Computed values

GFN1-xTB (tight binding) run on Pt7Li (space group Fm-3m, no. 225) finished: volume of the conventional unit cell (Z = 4) = 500.2 Å³, volume per atom = 15.63 Å³